Formula; Symmetry; Theory; Volume of the unit cell [Å³]; Number of formula units Z; Volume per atom [Å³]
cubic ZnMg₃S₄; Pm-3m; SevenNet-0 (machine-learned potential); 140.6; 1; 17.57